Computed values

- Ba5In4Te4S7 in Imm2, at 600 K: r2SCAN+rVV10 50% thermal conductivity accumulation frequency at 100 nm grain size 38 cm-1, 90% thermal conductivity accumulation frequency at 100 nm grain size 99 cm-1